perovskite YGaO3 in Pnma (gap: HSE06, wavelength: 589, thickness: 500) was studied in r2SCAN with independent particles and HSE06's gap, at 589 nm, where its index of refraction at λ = 589 nm (if hν is below the direct bandgap) equals 2.00 and its birefringence Δn at 589 nm for a photon energy below the direct gap equals 0.031.